PET-OMAD-S (machine-learned potential) run on Hf2TaMo3 (Cmm2) finished: conventional cell volume (12 atoms) = 208.0 Å³
r2SCAN meta-GGA run on SrZnS2 (Pca21) finished: conventional cell volume (64 atoms) = 1535 Å³